First-principles data

ReMoS2Te2 [No. 187] by LDA -> volume of the unit cell (Z = 1) 118.1 Å³
Pb3Zr2O7 [I4/mmm] by r2SCAN -> cell volume 363.5 Å³, number of formula units Z 2
LaScCo4Ni2C2 [I4/mmm] by LDA -> unit-cell volume 227.3 Å³, number of atoms in the cell 20, volume per atom 11.37 Å³
nickel chromite [No. 227] by r2SCAN -> volume of the unit cell (Z = 8) 569.0 Å³, volume per atom 10.16 Å³
Cu5Sn [F-43m] by PBEsol -> unit cell volume (24 atoms) 317.1 Å³
dimolybdenum trisulfide [No. 11] by SOGGA11 -> unit cell volume 159.8 Å³, number of atoms in the cell 10, volume per atom 15.98 Å³
nickel monoxide [No. 225] by PBEsol (remark: doubtful) -> volume of the unit cell (8 atoms) 68.72 Å³
ordered CdGa4P4Se0.5S0.5 [No. 6] by r2SCAN -> unit cell volume 427.4 Å³, number of atoms in the cell 20